First-principles data

Task: estimate the r2SCAN result for PaPdSi [P3m1].
Answer: orbital-resolved DOS at EF for Pa 6d (eV⁻¹ per Pa atom) 0.83, orbital-resolved DOS at EF for Pa 5f (eV⁻¹ per Pa atom) 1.50, orbital-resolved DOS at EF for Pd 4d (eV⁻¹ per Pd atom) 0.10 and orbital-resolved DOS at EF for Si 3p (eV⁻¹ per Si atom) 0.17

Task: estimate the r2SCAN result for Ca3Au2Bi [P-3m1].
Answer: orbital-resolved DOS at EF for Ca 3d (eV⁻¹ per Ca atom) 0.24, orbital-resolved DOS at EF for Au 5d (eV⁻¹ per Au atom) 0.025, orbital-resolved DOS at EF for Bi 6s (eV⁻¹ per Bi atom) 0.010 and orbital-resolved DOS at EF for Bi 6p (eV⁻¹ per Bi atom) 0.11

Q: What does r2SCAN give for NdIrGe2 [Immm]?
A: The orbital-resolved DOS at EF for Nd 5d (eV⁻¹ per Nd atom) is 0.43, the orbital-resolved DOS at EF for Ir 5d (eV⁻¹ per Ir atom) is 0.36, the orbital-resolved DOS at EF for Ge 4s (eV⁻¹ per Ge atom) is 0.023 and the orbital-resolved DOS at EF for Ge 4p (eV⁻¹ per Ge atom) is 0.22.

Task: estimate the r2SCAN result for SrNi2In5 [Immm].
Answer: orbital-resolved DOS at EF for Sr 4d (eV⁻¹ per Sr atom) 0.23, orbital-resolved DOS at EF for Ni 3d (eV⁻¹ per Ni atom) 0.36, orbital-resolved DOS at EF for In 5s (eV⁻¹ per In atom) 0.036 and orbital-resolved DOS at EF for In 5p (eV⁻¹ per In atom) 0.22

Task: estimate the r2SCAN result for Co5As2 [P63cm].
Answer: orbital-resolved DOS at EF for Co 3d (eV⁻¹ per Co atom) 0.77, orbital-resolved DOS at EF for As 4s (eV⁻¹ per As atom) 0.031 and orbital-resolved DOS at EF for As 4p (eV⁻¹ per As atom) 0.18

Task: estimate the r²SCAN+rVV10 result for BaIrSb2 [Cmcm].
Answer: orbital-resolved DOS at EF for Ba 5d (eV⁻¹ per Ba atom) 0.27, orbital-resolved DOS at EF for Ir 5d (eV⁻¹ per Ir atom) 0.39, orbital-resolved DOS at EF for Sb 5s (eV⁻¹ per Sb atom) 0.025 and orbital-resolved DOS at EF for Sb 5p (eV⁻¹ per Sb atom) 0.32

Task: estimate the r²SCAN+rVV10 result for CeIrI [P-3m1].
Answer: orbital-resolved DOS at EF for Ce 5d (eV⁻¹ per Ce atom) 0.10, orbital-resolved DOS at EF for Ce 4f (eV⁻¹ per Ce atom) 0.80, orbital-resolved DOS at EF for Ir 5d (eV⁻¹ per Ir atom) 0.15 and orbital-resolved DOS at EF for I 5p (eV⁻¹ per I atom) 0.026

Q: What does r2SCAN give for Cu5AuZn2 [Pbam]?
A: The orbital-resolved DOS at EF for Cu 3d (eV⁻¹ per Cu atom) is 0.089, the orbital-resolved DOS at EF for Au 5d (eV⁻¹ per Au atom) is 0.073 and the orbital-resolved DOS at EF for Zn 3d (eV⁻¹ per Zn atom) is 0.006.

Task: estimate the r2SCAN result for Ta2VW5 [I4/mmm].
Answer: orbital-resolved DOS at EF for Ta 5d (eV⁻¹ per Ta atom) 0.28, orbital-resolved DOS at EF for V 3d (eV⁻¹ per V atom) 0.59 and orbital-resolved DOS at EF for W 5d (eV⁻¹ per W atom) 0.36

Task: estimate the r2SCAN result for ScFeGa [Amm2].
Answer: orbital-resolved DOS at EF for Sc 3d (eV⁻¹ per Sc atom) 0.40, orbital-resolved DOS at EF for Fe 3d (eV⁻¹ per Fe atom) 0.44, orbital-resolved DOS at EF for Ga 4s (eV⁻¹ per Ga atom) 0.018 and orbital-resolved DOS at EF for Ga 4p (eV⁻¹ per Ga atom) 0.20

Task: estimate the r2SCAN result for Co6NiPt5 [Immm].
Answer: orbital-resolved DOS at EF for Co 3d (eV⁻¹ per Co atom) 0.80, orbital-resolved DOS at EF for Ni 3d (eV⁻¹ per Ni atom) 0.46 and orbital-resolved DOS at EF for Pt 5d (eV⁻¹ per Pt atom) 0.27

Task: estimate the r²SCAN+rVV10 result for La4GeTeSe2 [P2/m].
Answer: orbital-resolved DOS at EF for La 5d (eV⁻¹ per La atom) 0.58, orbital-resolved DOS at EF for La 4f (eV⁻¹ per La atom) 0.10, orbital-resolved DOS at EF for Ge 4s (eV⁻¹ per Ge atom) 0.002, orbital-resolved DOS at EF for Ge 4p (eV⁻¹ per Ge atom) 0.13, orbital-resolved DOS at EF for Te 5s (eV⁻¹ per Te atom) 0.001 and orbital-resolved DOS at EF for Te 5p (eV⁻¹ per Te atom) 0.060